Task: estimate the DFT-PBEsol result for InGaAlN3 (space group Cm).
Answer: unit cell volume 147.1 Å³ and number of atoms in the cell 12